First-principles data

formula  space group  method  result
PdCrTeO6  P42nm  r2SCAN meta-GGA  V_zz(Cr) 2.13 ×10²¹ V/m²; asymmetry parameter of the electric field gradient at Cr 0.78; magnitude of e²qQ/h at the Cr site 7.74 MHz; highest-frequency Cr NQR line 4.25 MHz; V_zz(Te) 6.62 ×10²¹ V/m²; asymmetry parameter of the electric field gradient at Te 0.43
YBiPuO2  I4mm, no. 107  r2SCAN meta-GGA  V_zz(Y) 5.25 ×10²¹ V/m²; asymmetry parameter of the electric field gradient at Y 0.00; V_zz(Bi) -67.5 ×10²¹ V/m²; asymmetry parameter of the electric field gradient at Bi 0.02; magnitude of e²qQ/h at the Bi site 688 MHz; highest-frequency Bi NQR line 115 MHz
BaMnF6  R-3m, no. 166  r²SCAN+U  V_zz(Ba) 1.38 ×10²¹ V/m²; asymmetry parameter of the electric field gradient at Ba 0.00; magnitude of e²qQ/h at the Ba site 7.85 MHz; highest-frequency Ba NQR line 3.92 MHz; V_zz(Mn) -0.39 ×10²¹ V/m²; asymmetry parameter of the electric field gradient at Mn 0.00
NbFeGe  Pnma, no. 62  r2SCAN meta-GGA  V_zz(Nb) -2.07 ×10²¹ V/m²; asymmetry parameter of the electric field gradient at Nb 0.21; magnitude of e²qQ/h at the Nb site 16.0 MHz; highest-frequency Nb NQR line 2.66 MHz; V_zz(Fe) -1.77 ×10²¹ V/m²; asymmetry parameter of the electric field gradient at Fe 0.81
Y4Ru2Au  R-3m  r2SCAN meta-GGA  V_zz(Ru) 0.43 ×10²¹ V/m²; asymmetry parameter of the electric field gradient at Ru 0.00; magnitude of e²qQ/h at the Ru site 4.84 MHz; highest-frequency Ru NQR line 1.45 MHz
K2Al(IO3)6  R-3  r2SCAN meta-GGA  V_zz(K) 0.93 ×10²¹ V/m²; asymmetry parameter of the electric field gradient at K 0.00; magnitude of e²qQ/h at the K site 1.35 MHz; highest-frequency K NQR line 0.677 MHz; V_zz(Al) -0.12 ×10²¹ V/m²; asymmetry parameter of the electric field gradient at Al 0.00
RbPbIrBr6  P-31c, no. 163  r²SCAN+rVV10  V_zz(Rb) -0.93 ×10²¹ V/m²; asymmetry parameter of the electric field gradient at Rb 0.00; magnitude of e²qQ/h at the Rb site 3.01 MHz; highest-frequency Rb NQR line 1.51 MHz; V_zz(Pb) 14.6 ×10²¹ V/m²; asymmetry parameter of the electric field gradient at Pb 0.00
Y2Ni4GaSn3  P-4m2  r2SCAN meta-GGA  V_zz(Y) 2.22 ×10²¹ V/m²; asymmetry parameter of the electric field gradient at Y 0.32; V_zz(Ga) -3.78 ×10²¹ V/m²; asymmetry parameter of the electric field gradient at Ga 0.00; magnitude of e²qQ/h at the Ga site 15.6 MHz; highest-frequency Ga NQR line 7.81 MHz
PbFeP2O7  P21/c, no. 14  r²SCAN+U  V_zz(Pb) -11.0 ×10²¹ V/m²; asymmetry parameter of the electric field gradient at Pb 0.71; V_zz(Fe) 13.4 ×10²¹ V/m²; asymmetry parameter of the electric field gradient at Fe 0.64
NbCoAs2  Pnma, no. 62  r2SCAN meta-GGA  V_zz(Nb) -3.36 ×10²¹ V/m²; asymmetry parameter of the electric field gradient at Nb 0.18; magnitude of e²qQ/h at the Nb site 26.0 MHz; highest-frequency Nb NQR line 4.33 MHz; V_zz(Co) -1.21 ×10²¹ V/m²; asymmetry parameter of the electric field gradient at Co 0.46
Y6RhAl2  P-62m, no. 189  r2SCAN meta-GGA  V_zz(Rh) 14.3 ×10²¹ V/m²; asymmetry parameter of the electric field gradient at Rh 0.00; V_zz(Al) 3.19 ×10²¹ V/m²; asymmetry parameter of the electric field gradient at Al 0.00; magnitude of e²qQ/h at the Al site 11.3 MHz; highest-frequency Al NQR line 3.39 MHz
Na3Cd2PdO6  C2/m, no. 12  r2SCAN meta-GGA  V_zz(Cd) 6.29 ×10²¹ V/m²; asymmetry parameter of the electric field gradient at Cd 0.19
AgTeO2F  P21/m, no. 11  r²SCAN+rVV10  V_zz(Ag) -4.07 ×10²¹ V/m²; asymmetry parameter of the electric field gradient at Ag 0.80; V_zz(Te) -68.0 ×10²¹ V/m²; asymmetry parameter of the electric field gradient at Te 0.01; V_zz(F) 6.30 ×10²¹ V/m²; asymmetry parameter of the electric field gradient at F 0.77
Rh8InSb2  Immm, no. 71  r2SCAN meta-GGA  V_zz(In) -0.50 ×10²¹ V/m²; asymmetry parameter of the electric field gradient at In 0.36; magnitude of e²qQ/h at the In site 9.28 MHz; highest-frequency In NQR line 1.53 MHz; V_zz(Sb) -4.70 ×10²¹ V/m²; asymmetry parameter of the electric field gradient at Sb 0.37
TlNpO(PO4)  C2/c, no. 15  r²SCAN+U  V_zz(Tl) -16.4 ×10²¹ V/m²; asymmetry parameter of the electric field gradient at Tl 0.68; V_zz(P) 0.75 ×10²¹ V/m²; asymmetry parameter of the electric field gradient at P 0.14
K3Na3CdCl8  R-3m, no. 166  r²SCAN+rVV10  V_zz(K) -1.65 ×10²¹ V/m²; asymmetry parameter of the electric field gradient at K 0.01; magnitude of e²qQ/h at the K site 2.41 MHz; highest-frequency K NQR line 1.20 MHz; V_zz(Na) 0.27 ×10²¹ V/m²; asymmetry parameter of the electric field gradient at Na 0.22
Ti4CBi2  Pbam, no. 55  r2SCAN meta-GGA  V_zz(C) -1.51 ×10²¹ V/m²; asymmetry parameter of the electric field gradient at C 0.23; V_zz(Bi) -26.5 ×10²¹ V/m²; asymmetry parameter of the electric field gradient at Bi 0.48; magnitude of e²qQ/h at the Bi site 270 MHz; highest-frequency Bi NQR line 44.2 MHz
Sr2RhTiO6  C2/m, no. 12  r2SCAN meta-GGA  V_zz(Sr) -0.86 ×10²¹ V/m²; asymmetry parameter of the electric field gradient at Sr 0.53; magnitude of e²qQ/h at the Sr site 6.31 MHz; highest-frequency Sr NQR line 1.03 MHz; V_zz(Ti) 0.14 ×10²¹ V/m²; asymmetry parameter of the electric field gradient at Ti 0.55
BiFeO(AsO4)  P-1  r²SCAN+U  V_zz(As) -3.50 ×10²¹ V/m²; asymmetry parameter of the electric field gradient at As 0.77; magnitude of e²qQ/h at the As site 26.3 MHz; highest-frequency As NQR line 14.4 MHz
TlBaTaS4  P21/m  r²SCAN+rVV10  V_zz(Ta) -9.52 ×10²¹ V/m²; asymmetry parameter of the electric field gradient at Ta 0.47; magnitude of e²qQ/h at the Ta site 730 MHz; highest-frequency Ta NQR line 153 MHz
NiCu2Al4  I4/mmm  r2SCAN meta-GGA  V_zz(Ni) -1.62 ×10²¹ V/m²; asymmetry parameter of the electric field gradient at Ni 0.00; magnitude of e²qQ/h at the Ni site 6.36 MHz; highest-frequency Ni NQR line 3.18 MHz; V_zz(Cu) -2.18 ×10²¹ V/m²; asymmetry parameter of the electric field gradient at Cu 0.72
Tl2HgIn2Cl6  P-1, no. 2  r²SCAN+rVV10  V_zz(Tl) -4.58 ×10²¹ V/m²; V_zz(In) -18.8 ×10²¹ V/m²; asymmetry parameter of the electric field gradient at In 0.08; magnitude of e²qQ/h at the In site 350 MHz; highest-frequency In NQR line 58.4 MHz
Cr3Ni12In  P4/mmm, no. 123  r2SCAN meta-GGA  V_zz(In) 1.34 ×10²¹ V/m²; asymmetry parameter of the electric field gradient at In 0.00; magnitude of e²qQ/h at the In site 25.1 MHz; highest-frequency In NQR line 4.18 MHz
KIn4  I4/mmm  r2SCAN meta-GGA  V_zz(K) 0.44 ×10²¹ V/m²; asymmetry parameter of the electric field gradient at K 0.00; magnitude of e²qQ/h at the K site 0.636 MHz; highest-frequency K NQR line 0.318 MHz